We ran r²SCAN+rVV10 on InAsSe$_{3}$ in #148 and found that its calculated band gap E$_{g}$ is 1.08 eV.
We ran r²SCAN on Pd$_{2}$La$_{4}$O in #139 and found that its imaginary part of the interband dielectric function at 0.5 eV is 53, its imaginary part of the interband dielectric function at 0.75 eV is 31, its imaginary part of the interband dielectric function at 1 eV is 22, its imaginary part of the interband dielectric function at 1.25 eV is 16, its imaginary part of the interband dielectric function at 1.5 eV is 12 and its imaginary part of the interband dielectric function at 2 eV is 14.
When ZnCdMg$_{6}$O$_{8}$ in #123 is calculated with GW (G0W0@r²SCAN), the calculated band gap E$_{g}$ is 3.70 eV.
We ran r²SCAN+rVV10 on SnPuLi$_{2}$Br$_{8}$ in #2 and found that its total magnetic moment per atom is 0.00 μB per atom.